DFT results

At the r²SCAN level, V₃Cr₂Al (space group P4/mmm) shows an E above hull of 103 meV/atom, a cohesive energy per atom of 4.18 eV per atom, a density of states at the Fermi level of 0.68 per eV per atom, a bare Sommerfeld coefficient of 9.60 mJ/(mol K²) and a theoretical density of 5.84 g/cm3. At the r²SCAN level, RbLiHfS₃ (space group Cmcm) shows a constant-volume heat capacity (Cv, 50 K) of 40.8 J/(mol K), a constant-volume heat capacity (Cv, 100 K) of 79.8 J/(mol K), a constant-volume heat capacity (Cv, 200 K) of 118.2 J/(mol K), a constant-volume heat capacity (Cv, 298 K) of 133.2 J/(mol K), a constant-volume heat capacity (Cv, 600 K) of 145.2 J/(mol K) and a constant-volume heat capacity (Cv, 1000 K) of 148.2 J/(mol K).